Simulation summary

[DFT-r2SCAN] Na4ZnU3N8 (sodium zinc uranium nitride) [R-3m]: electrons per atom (filled shells, Zn 3d) = 10, band centre from the valence band top (filled shells, Zn 3d) = -5.96 eV, electrons per atom (filled shells, U 6d) = 2.0, band centre from the valence band top (filled shells, U 6d) = -3.05 eV, electrons per atom (filled shells, U 5f) = 2.6, band centre from the valence band top (filled shells, U 5f) = -1.56 eV